Calculated properties

compound	symmetry	method	result
HgCdSe2	P3m1	Stillinger-Weber (force field)	volume of the unit cell 111.7 Å³; number of formula units Z 1
Al2 Cu1 Li1 S4	I4̄	r²SCAN	volume of the unit cell 303.0 Å³; number of formula units Z 2; volume per atom 18.94 Å³
HgZn2S3	Cc	r2SCAN+rVV10	volume of the unit cell (Z = 4) 508.3 Å³
BaYCuTe3	Cmcm	r2SCAN+rVV10	volume of the unit cell 740.6 Å³; number of atoms in the cell 24
Br4 I2 Ni1 Se2	P1̄	r2SCAN+rVV10	volume of the unit cell 288.3 Å³; number of atoms in the cell 9
Nd1 Te4 Tl1	P4/nbm	HSE06+D3	volume of the unit cell 384.2 Å³; number of formula units Z 2
Al2 La1 Ni2	Fddd	r²SCAN	volume of the unit cell (40 atoms) 719.2 Å³
Ag1 Cu1 Ni2 Ti8	I4/mmm	r2SCAN+rVV10	volume of the unit cell (24 atoms) 364.5 Å³